DFT results

formula; space group; case; functional; remark; result; experiment
triclinic Cs3H2I3; P-1; -; r2SCAN+rVV10; -; energy spacing of the two uppermost valence bands 0.01 eV; -
orthorhombic FeAlO3; -; -; r2SCAN+U; -; "∂Eg/∂p -1.9 meV/GPa; calculated hydrostatic deformation potential of the gap (dE_g/dlnV) 0.38 eV; calculated slope of the minimum direct gap vs. ln(V/V0) 0.17 eV; logarithmic volume derivative of the magnetic moment 0.09; B 200 GPa"; -
monoclinic C14H11Br2N; P21; -; r2SCAN+rVV10; -; incompressibility 12 GPa; -
rhombohedral BaGeF6; R-3m; missing F atom; HSE06; -; "(+/0) CTL above the VBM 5.50 eV; (+/0) CTL below the CBM 3.06 eV; (0/-) CTL above the VBM 5.67 eV; (0/-) CTL below the CBM 2.90 eV"; -
tetragonal Pd9Zn2Sb; P4/mmm; -; r²SCAN; -; "absorptive part of the interband relative permittivity at 3 eV 12; absorptive part of the interband relative permittivity at 5 eV 5.7"; -
Ba2Hg; I4/mmm; -; r2SCAN+rVV10; -; "single-crystal elastic constant C11 37.0 GPa; single-crystal elastic constant C12 11.9 GPa; single-crystal elastic constant C13 9.9 GPa; single-crystal elastic constant C33 25.2 GPa; single-crystal elastic constant C44 7.1 GPa; single-crystal elastic constant C66 12.3 GPa"; -
α-PrB3O6; -; -; HSE06; -; "high-frequency relative permittivity 3.03; optical refractive index 1.74; birefringence δ 0.095; below-bandgap Fresnel reflectance 0.073; αe 9.96 Å³ per formula unit"; -
cubic Mg2VO4; Fd-3m; substitutional Zr impurity at the vanadium site, 1-in-4 replacement; optPBE-vdW; -; "density of states N(E) averaged over approximately EF ± 0.4 eV 0.284 states/eV per atom; spin polarization near the Fermi level 99.15 %; total magnetic moment per cell 2.999 Bohr magnetons; maximum site-projected spin moment 1.060 Bohr magnetons"; -
tetragonal Hf2TaSn; P4/mmm; -; r²SCAN; -; D(EF) with spin-orbit interaction 0.55 per eV per atom; -
tetragonal RbMgH2F; P4/mmm; neutral native H interstitial, 40-atom simulation cell, with respect to the elemental phases; AM05; doubtful: it includes the strain energy of another functional's geometry; energy of formation 2.4 eV; -
monoclinic Mn2Au8Ga; C2/m; -; r²SCAN; -; "nearest-neighbour bond length d(Mn–Au) 2.80 Å; nearest-neighbour bond length d(Au–Ga) 2.82 Å"; -
orthorhombic LuMnSi; Pnma; -; r²SCAN; -; magnetic moment per atom 0.0 μB per atom; -
orthorhombic MgPt3O6; Cmmm; -; r²SCAN; -; "dimensionless Fröhlich coupling strength for electrons 0.738; Eb (electron polaron) 31 meV; polaron effective mass m*p (electron) 2.0 m_0; Fröhlich α (holes) 0.810; hole polaron stabilization energy 33 meV; h⁺ polaron eff. mass 0.99 m_0"; -
rhombohedral Fe3Co2; R-3m; -; r2SCAN + spin-orbit coupling; -; magnetization due to electron spin 2.44 T; Co0.4Fe0.6 (alloy): saturation magnetisation 2.43 T (film, electrodeposited with boron reducer, annealed at 200 C)
NaCl-type LuS; -; -; r²SCAN; -; "plasma frequency 7.42 eV; rms band velocity at the Fermi level 9.91 ×10⁵ m/s; electrical resistivity times electron MFP 9.31 ×10⁻¹⁶ Ω m²"; -
CaMg2Pd9; P4/mmm; -; r²SCAN; -; density of states at the Fermi level 0.86 per eV per atom; -
Cu5GaAl2; I4/mmm; -; r²SCAN; -; "absorptive part of the interband relative permittivity at 0.5 eV 52; absorptive part of the interband relative permittivity at 0.75 eV 40; absorptive part of the interband relative permittivity at 1 eV 20; absorptive part of the interband relative permittivity at 1.25 eV 14; absorptive part of the interband relative permittivity at 1.5 eV 15; absorptive part of the interband relative permittivity at 2 eV 21"; -
Sc4Bi2SbAs; P2/m; -; r2SCAN+rVV10; -; ρ × λ (worst axis) 58.0 ×10⁻¹⁶ Ω m²; -
monoclinic KPH2S2; C2/c; -; r²SCAN; -; "frequency of the highest phonon mode 2385 cm-1; highest zone-center longitudinal optical phonon frequency 2385 cm-1; average phonon wavenumber 584 cm-1; Debye temp. (from avg. phonon frequency) 1121 K; maximum phonon gap 1274 cm-1; zero-point energy (ZPE) 108.7 meV atom⁻¹"; -
orthorhombic Nb2VSn; Ama2; -; r²SCAN; -; incompressibility 154 GPa; -
trigonal Ba2SrSb2; P-3m1; -; PBEsol; doubtful: the gap is so narrow that the bands may be inverted; hole effective mass (harmonic mean over directions) 0.198 m_0; -
K2NiF4-type Ca2SiO4; I4/mmm; neutral missing Ca atom, Ca-rich chemical potentials; r²SCAN; -; "E_f (unrelaxed) 10.20 eV; change in total magnetic moment 0.0 Bohr magnetons"; -
trigonal ZrRh2In2; P-3m1; -; r²SCAN; -; "modulus of rigidity 46.2 GPa; Young modulus 125 GPa; transverse contraction ratio 0.35; crystallographic density Dx 8.98 g/cc; B 137 GPa; universal elastic anisotropy (AU) 0.09"; -
CaAs; P-62m; interstitial H; r2SCAN+rVV10 with HSE06 band edges; -; "(0/-) CTL above the VBM 0.05 eV; (0/-) CTL below the CBM 0.34 eV"; -